Mn2VO5 (space group C2/c)
functional: r2SCAN+U
total magnetic moment per atom: 0.00 μB/atom

TlScS2 (space group P6_3/mmc)
functional: r2SCAN+rVV10
total magnetic moment per atom: 0.00 μB/atom

Ni3CdInS2 (space group R-3m)
functional: PBEsol
total magnetic moment per atom: 0.00 μB/atom

SrHgTi2O6 (space group R3)
functional: r²SCAN
total magnetic moment per atom: 0.00 μB/atom

BaPbHgF6 (space group Imm2)
functional: r²SCAN
total magnetic moment per atom: 0.00 μB/atom

HfMoP (space group P-62m)
functional: r²SCAN
total magnetic moment per atom: 0.00 μB/atom

Li3CoF6 (space group Pna2_1)
functional: r2SCAN+U
remark: the magnetic order is undecided
total magnetic moment per atom: 0.00 μB/atom

CsRbAu2 (space group P-62m)
functional: PBE
total magnetic moment per atom: 0.00 μB/atom

KCuZrTe3 (space group Cmcm)
functional: r2SCAN+rVV10
total magnetic moment per atom: 0.00 μB/atom

LaBiS3 (space group P2_1/m)
functional: HSE06+D3
total magnetic moment per atom: 0.00 μB/atom

NdPbSb2 (space group Pmmn)
functional: r2SCAN+rVV10
remark: 4f moments left out
total magnetic moment per atom: 0.00 μB/atom

MoFe3GaAl (space group P4/nmm)
functional: r²SCAN
remark: the magnetic order is undecided
total magnetic moment per atom: 0.00 μB/atom